Task: estimate the dielectric-dependent PBE0 result for the interface between a-Si0.6Al0.4O1.8 and monolayer MoS2 (remark: a learned potential made the glass; this method failed its lab check).
Answer: theoretical insulator gap 8.709 eV

Q: What does dielectric-dependent PBE0 give for the interface between a-P0.8Ti0.2O2.4 and 4H-SiC (remark: a learned potential made the glass)?
A: The theoretical insulator gap is 6.540 eV.